DFT results

vdW-DF-cx run on γ-titanium aluminide (space group P4/mmm) finished: ab-plane ρ × λ = 8.142 10⁻¹⁶ Ω m², c-axis resistivity–mean free path product = 10.36 10⁻¹⁶ Ω m²
PBEsol run on hexagonal close-packed yttrium finished: ab-plane ρ × λ = 14.12 10⁻¹⁶ Ω m², c-axis resistivity–mean free path product = 6.292 10⁻¹⁶ Ω m²
PBEsol run on Al2Ti (space group P-3m1) finished: ab-plane ρ × λ = 6.943 10⁻¹⁶ Ω m², c-axis resistivity–mean free path product = 9.982 10⁻¹⁶ Ω m²
r2SCAN run on Ti2Ag (space group I4/mmm), +1.5% biaxial strain in the (001) plane finished: ab-plane ρ × λ = 18.75 10⁻¹⁶ Ω m², c-axis resistivity–mean free path product = 12.35 10⁻¹⁶ Ω m², strain energy = 1.605 meV per atom, mean biaxial stress (tension positive) = 1.381 GPa
PBEsol run on Cu3Au-type Rh3Hf, -1.2% biaxial strain in the (001) plane finished: ab-plane ρ × λ = 7.093 10⁻¹⁶ Ω m², c-axis resistivity–mean free path product = 7.555 10⁻¹⁶ Ω m², strain energy = 4.915 meV per atom, mean biaxial stress (tension positive) = -4.566 GPa
PBEsol run on α-nickel(II) sulfide finished: ab-plane ρ × λ = 14.69 10⁻¹⁶ Ω m², c-axis resistivity–mean free path product = 6.733 10⁻¹⁶ Ω m²
RPBE run on δ-niobium dihydride, -1.2% uniaxial strain along [001] finished: ab-plane ρ × λ = 7.763 10⁻¹⁶ Ω m², c-axis resistivity–mean free path product = 8.384 10⁻¹⁶ Ω m²
PBEsol run on AlB2-type tantalum diboride, at 2 GPa finished: ab-plane ρ × λ = 5.735 10⁻¹⁶ Ω m², c-axis resistivity–mean free path product = 5.529 10⁻¹⁶ Ω m²
PBEsol run on RuNi (space group P4/mmm) finished: ab-plane ρ × λ = 4.288 10⁻¹⁶ Ω m², c-axis resistivity–mean free path product = 4.430 10⁻¹⁶ Ω m²
PBEsol run on L12 Pt3Y, -1% biaxial strain in the (001) plane finished: ab-plane ρ × λ = 10.22 10⁻¹⁶ Ω m², c-axis resistivity–mean free path product = 10.24 10⁻¹⁶ Ω m², strain energy = 3.010 meV per atom, mean biaxial stress (tension positive) = -2.996 GPa
r2SCAN run on Ga3RhLa (space group I4mm) finished: ab-plane ρ × λ = 10.02 10⁻¹⁶ Ω m², c-axis resistivity–mean free path product = 19.78 10⁻¹⁶ Ω m², Hill-averaged Poisson ratio = 0.344, aggregate compressional wave velocity V_P = 4.228 km s⁻¹, transverse wave speed c_T in a polycrystalline solid = 2.062 km s⁻¹, θ_D^el = 255.2 K
PBEsol run on Cd2LaGe2 (space group P-3m1) finished: ab-plane ρ × λ = 15.96 10⁻¹⁶ Ω m², c-axis resistivity–mean free path product = 14.44 10⁻¹⁶ Ω m², Hill-averaged Poisson ratio = 0.350, aggregate compressional wave velocity V_P = 3.677 km s⁻¹, transverse wave speed c_T in a polycrystalline solid = 1.764 km s⁻¹, θ_D^el = 204.4 K
r2SCAN run on rock-salt tantalum carbide (space group Fm-3m), +1.2% uniaxial strain along [001] finished: ab-plane ρ × λ = 7.017 10⁻¹⁶ Ω m², c-axis resistivity–mean free path product = 7.144 10⁻¹⁶ Ω m², strain energy = 2.883 meV per atom, uniaxial stress (tension positive) = 7.230 GPa
PBEsol run on hcp Ag (space group P63/mmc), at 1.5 GPa finished: ab-plane ρ × λ = 7.875 10⁻¹⁶ Ω m², c-axis resistivity–mean free path product = 8.696 10⁻¹⁶ Ω m²
PBE run on fcc iridium, -1.5% biaxial strain in the (001) plane finished: ab-plane ρ × λ = 3.755 10⁻¹⁶ Ω m², c-axis resistivity–mean free path product = 3.471 10⁻¹⁶ Ω m², strain energy = 12.25 meV per atom, mean biaxial stress (tension positive) = -9.539 GPa
r2SCAN run on AlB2-type scandium diboride, at 3 GPa finished: ab-plane ρ × λ = 9.812 10⁻¹⁶ Ω m², c-axis resistivity–mean free path product = 11.92 10⁻¹⁶ Ω m²
PBEsol run on TiRu3Al2 (space group P-3m1) finished: ab-plane ρ × λ = 10.30 10⁻¹⁶ Ω m², c-axis resistivity–mean free path product = 11.27 10⁻¹⁶ Ω m², Hill-averaged Poisson ratio = 0.287, aggregate compressional wave velocity V_P = 6.725 km s⁻¹, transverse wave speed c_T in a polycrystalline solid = 3.679 km s⁻¹, θ_D^el = 512.9 K
PBEsol run on delta-titanium hydride (space group Fm-3m), -4.5% biaxial strain in the (001) plane, other dimensions held finished: ab-plane ρ × λ = 11.87 10⁻¹⁶ Ω m², c-axis resistivity–mean free path product = 12.63 10⁻¹⁶ Ω m², strain energy = 27.82 meV per atom, mean biaxial stress (tension positive) = -15.94 GPa
PBE run on hcp technetium (space group P6_3/mmc) finished: ab-plane ρ × λ = 5.612 10⁻¹⁶ Ω m², c-axis resistivity–mean free path product = 3.891 10⁻¹⁶ Ω m²
PBEsol run on PtTe (space group P-6m2) finished: ab-plane ρ × λ = 17.90 10⁻¹⁶ Ω m², c-axis resistivity–mean free path product = 6.767 10⁻¹⁶ Ω m²
r2SCAN run on yttrium monotelluride (YTe) (space group P-6m2) finished: ab-plane ρ × λ = 12.04 10⁻¹⁶ Ω m², c-axis resistivity–mean free path product = 15.53 10⁻¹⁶ Ω m²
r2SCAN run on NiAs-type SnPt (space group P6_3/mmc) finished: ab-plane ρ × λ = 8.595 10⁻¹⁶ Ω m², c-axis resistivity–mean free path product = 16.21 10⁻¹⁶ Ω m²
PBEsol run on hexagonal close-packed sodium finished: ab-plane ρ × λ = 13.93 10⁻¹⁶ Ω m², c-axis resistivity–mean free path product = 13.90 10⁻¹⁶ Ω m²
r2SCAN run on AlBaSi (space group P-6m2) finished: ab-plane ρ × λ = 17.98 10⁻¹⁶ Ω m², c-axis resistivity–mean free path product = 45.88 10⁻¹⁶ Ω m²
r2SCAN run on VNbB (space group P3m1), on the lattice of NbVC finished: ab-plane ρ × λ = 7.934 10⁻¹⁶ Ω m², c-axis resistivity–mean free path product = 15.26 10⁻¹⁶ Ω m²
PBEsol run on NiCoSi2 (space group P4/mmm) finished: ab-plane ρ × λ = 8.254 10⁻¹⁶ Ω m², c-axis resistivity–mean free path product = 10.48 10⁻¹⁶ Ω m²
LDA run on Ti (space group Fm-3m), +1.6% biaxial strain in the (111) plane finished: ab-plane ρ × λ = 5.207 10⁻¹⁶ Ω m², c-axis resistivity–mean free path product = 5.668 10⁻¹⁶ Ω m²
PBE run on AlB2-type niobium diboride finished: ab-plane ρ × λ = 6.120 10⁻¹⁶ Ω m², c-axis resistivity–mean free path product = 5.949 10⁻¹⁶ Ω m²
PBEsol run on zirconium monosulfide (ZrS) (space group P4/nmm) finished: ab-plane ρ × λ = 6.489 10⁻¹⁶ Ω m², c-axis resistivity–mean free path product = 20.35 10⁻¹⁶ Ω m²
PBE run on MoCrC (space group P3m1) finished: ab-plane ρ × λ = 8.511 10⁻¹⁶ Ω m², c-axis resistivity–mean free path product = 6.362 10⁻¹⁶ Ω m²
r2SCAN run on V2CN (space group P-6m2) finished: ab-plane ρ × λ = 14.60 10⁻¹⁶ Ω m², c-axis resistivity–mean free path product = 4.190 10⁻¹⁶ Ω m²
r2SCAN run on cubic lanthanum dihydride, -1% biaxial strain in the (001) plane finished: ab-plane ρ × λ = 16.98 10⁻¹⁶ Ω m², c-axis resistivity–mean free path product = 17.67 10⁻¹⁶ Ω m², strain energy = 0.893 meV per atom, mean biaxial stress (tension positive) = -0.936 GPa